Calculated properties

When tavorite lithium iron hydroxyphosphate is calculated with r2SCAN+U, the rms displacement at 298 K (H, a) is 0.140 Å, the rms displacement at 298 K (H, b) is 0.160 Å, the rms displacement at 298 K (H, c) is 0.145 Å, the rms displacement at 298 K (P, a) is 0.059 Å, the rms displacement at 298 K (P, b) is 0.061 Å and the rms displacement at 298 K (P, c) is 0.070 Å.
We ran r2SCAN on Cu4ZnFeGe2S8 in Amm2, orthorhombic and found that its rms displacement at 298 K (Fe, a) is 0.094 Å, its rms displacement at 298 K (Fe, b) is 0.095 Å, its rms displacement at 298 K (Fe, c) is 0.105 Å, its rms displacement at 298 K (Ge, a) is 0.085 Å, its rms displacement at 298 K (Ge, b) is 0.086 Å and its rms displacement at 298 K (Ge, c) is 0.085 Å.